{"compound": "Fr3MnCl5", "space_group": "I4/mcm", "method": "r2SCAN+U+rVV10", "electron mass (in the ab plane) [m_e]": 0.38, "electron mass (along c) [m_e]": 0.35}
{"compound": "BaCa2F8", "space_group": "C2/m", "method": "r²SCAN", "electron mass (at 5° from the normal to the ab plane) [m_e]": 17}
{"compound": "RbPaBr5", "space_group": "C2/c", "method": "r2SCAN+rVV10", "electron mass (along c) [m_e]": 4.9}
{"compound": "C13H14O3S", "space_group": "P-1", "method": "r2SCAN+rVV10", "electron mass (at 12° from the normal to the ab plane) [m_e]": 1.6, "electron mass (at 21° from [110]) [m_e]": 4.9, "electron mass (at 9° from [1−10]) [m_e]": 19}
{"compound": "La10Bi8O27", "space_group": "P1", "method": "r²SCAN", "electron mass (along a) [m_e]": 0.40}
{"compound": "K2ScSi4O10F", "space_group": "I4/m", "method": "r²SCAN", "electron mass (in the ab plane) [m_e]": 0.55, "electron mass (along c) [m_e]": 0.53}
{"compound": "Sr2CrPaS6", "space_group": "P2_1/c", "method": "r²SCAN", "electron mass (along b) [m_e]": 3.5, "electron mass (at 7° from the normal to the bc plane) [m_e]": 27, "electron mass (at 7° from c) [m_e]": 42}
{"compound": "C16H16ClNO3", "space_group": "P2_1", "method": "r2SCAN+rVV10", "electron mass (at 6° from a) [m_e]": 3.7, "electron mass (at 6° from the normal to the ab plane) [m_e]": 44}
{"compound": "SrHgGeS4", "space_group": "Ama2", "method": "r2SCAN+rVV10", "electron mass (along c) [m_e]": 0.51, "electron mass (along a) [m_e]": 0.85, "electron mass (along b) [m_e]": 1.4}
{"compound": "Zr2MoO6", "space_group": "P-1", "method": "r2SCAN+U", "electron mass (at 37° from c) [m_e]": 1.5, "electron mass (at 42° from the normal to the bc plane) [m_e]": 2.4, "electron mass (at 19° from the normal to the ac plane) [m_e]": 7.5}
{"compound": "wolframite-type magnesium molybdate", "space_group": "P2/c", "method": "r²SCAN", "electron mass (along b) [m_e]": 1.6, "electron mass (along c) [m_e]": 1.9, "electron mass (along a) [m_e]": 4.5}
{"compound": "GdSeI", "space_group": "Pmmn", "method": "r2SCAN+rVV10", "electron mass (along b) [m_e]": 3.7, "electron mass (along a) [m_e]": 4.1, "electron mass (along c) [m_e]": 32}
{"compound": "Li4PtGeO6", "space_group": "C2", "method": "r²SCAN", "electron mass (at 6° from [101]) [m_e]": 2.4, "electron mass (along b) [m_e]": 4.3, "electron mass (at 6° from [10−1]) [m_e]": 6.6}
{"compound": "KThCl5", "space_group": "C2/c", "method": "r2SCAN+rVV10", "electron mass (along c) [m_e]": 5.9}
{"compound": "K3HCl2", "space_group": "Immm", "method": "r2SCAN+rVV10", "electron mass (along a) [m_e]": 0.88, "electron mass (along b) [m_e]": 1.2, "electron mass (along c) [m_e]": 2.0}
{"compound": "LaYGeCl2", "space_group": "P3m1", "method": "r2SCAN+rVV10", "electron mass (in the ab plane) [m_e]": 0.30, "electron mass (along c) [m_e]": 0.85}